crystal  space group  system  functional  remark  result
HgK6O2  P-31m, trigonal  -  r2SCAN+rVV10  -  ⟨V_Bader⟩(K) 29.2 Å^3; ⟨V_Bader⟩(Hg) 96.0 Å^3; ⟨V_Bader⟩(O) 24.1 Å^3
P63/mmc Mg(0001) on P63cm YInO3(11-20)  -  -  r2SCAN+rVV10  -  minimum interfacial distance 1.93 Å; interface dipole 0.655 eV
amorphous Ge36Si17As16Te31  -  -  r2SCAN+rVV10  a learned potential made the glass; this method failed its lab check; its conductivities tend to be low  thermal conductivity at 600 K from Allen-Feldman theory 0.179 W m-1 K-1
Pt3O4  Cmmm, orthorhombic  -  DFT (r2SCAN)  -  maximum local magnetic moment 0.12 μ_B; J_s 0.08 T; abs(P(E_F)) 17 %; FM stabilisation energy against the most favourable competing order 8.4 meV per magnetic atom
Sr6Ga3O  Cmc21  -  DFT (r2SCAN)  -  magnetic moment 0.00 μ_B/atom
Sn3InAg4Ca2  P-4m2, tetragonal  -  DFT (r2SCAN)  -  occupation n_5s per Sn atom 1.6; band center ε_5s − E_F of occupied Sn states -7.45 eV; occupation n_5p per Sn atom 3.4; band center ε_5p − E_F of occupied Sn states -2.45 eV
ZnHgMg2S4  I-42m, tetragonal  substitutional Li on the Zn site, Δμ at the growth limit of lowest defect ΔH_f  r2SCAN with HSE06 band edges  -  formation energy at the VBM for charge state +1 0.27 eV; formation energy at the VBM for charge state -1 1.79 eV
Sn2In3Pd4Sb  P3m1, trigonal  -  SevenNet-l3i5 (machine-learned potential)  -  K_0 80 GPa
Au2BaTe2S6  P-1, triclinic  -  r2SCAN+rVV10  -  electron effective mass m* 1.50 m₀
ScZrW4  F-43m  -  DFT (r2SCAN)  -  DOS within ~0.2 eV of E_F 0.663 states/eV per atom; intraband plasma frequency ω_p (isotropic average) 3.925 eV; directionally averaged resistivity–mean free path product 16.64 10⁻¹⁶ Ω m²
Ca3N2  Pbcn, orthorhombic  -  DFT (r2SCAN)  -  electron effective mass m* 0.31 m₀
Sc2Pd2O7  Fd-3m, cubic  -  DFT (r2SCAN)  -  average ħω_LO 49 meV